- CoInGaO4 in Imma, No. 74: r2SCAN+U mean spins with what they induce (Co) 3 μB
- Rb2MoF7 in Pmn21: r2SCAN+U mean spins with what they induce (Mo) 1 μB